{"formula": "ordered MgSe0.5S0.5", "sg": "I-42d, tetragonal", "xc": "r2SCAN", "average vibrational frequency of the magnesium atoms [cm-1]": 254, "average vibrational frequency of the selenium atoms [cm-1]": 137, "average vibrational frequency of the sulfur atoms [cm-1]": 235}
{"formula": "Li3Ca2USe6", "sg": "C2/m, monoclinic", "xc": "r2SCAN", "average vibrational frequency of the lithium atoms [cm-1]": 188, "average vibrational frequency of the calcium atoms [cm-1]": 182, "average vibrational frequency of the uranium atoms [cm-1]": 112, "average vibrational frequency of the selenium atoms [cm-1]": 127}
{"formula": "LaBiO3", "sg": "R3c", "xc": "r2SCAN", "average vibrational frequency of the lanthanum atoms [cm-1]": 133, "average vibrational frequency of the bismuth atoms [cm-1]": 103, "average vibrational frequency of the oxygen atoms [cm-1]": 330}
{"formula": "CaPtSn", "sg": "Pnma, orthorhombic", "xc": "r2SCAN", "average vibrational frequency of the calcium atoms [cm-1]": 166, "average vibrational frequency of the platinum atoms [cm-1]": 87, "average vibrational frequency of the tin atoms [cm-1]": 129}
{"formula": "Ba2AuSe", "sg": "Pmmn, orthorhombic", "xc": "r2SCAN+rVV10", "average vibrational frequency of the barium atoms [cm-1]": 79, "average vibrational frequency of the gold atoms [cm-1]": 55, "average vibrational frequency of the selenium atoms [cm-1]": 105}
{"formula": "lutetium dititanate", "sg": "C2/m, monoclinic", "xc": "r2SCAN", "average vibrational frequency of the lutetium atoms [cm-1]": 136, "average vibrational frequency of the titanium atoms [cm-1]": 369, "average vibrational frequency of the oxygen atoms [cm-1]": 425}
{"formula": "SrBi2O6", "sg": "P63/mcm, hexagonal", "xc": "r2SCAN", "average vibrational frequency of the strontium atoms [cm-1]": 120, "average vibrational frequency of the bismuth atoms [cm-1]": 153, "average vibrational frequency of the oxygen atoms [cm-1]": 400}
{"formula": "cadmium diarsenide", "sg": "I4122, tetragonal", "xc": "r2SCAN+rVV10", "average vibrational frequency of the cadmium atoms [cm-1]": 93, "average vibrational frequency of the arsenic atoms [cm-1]": 169}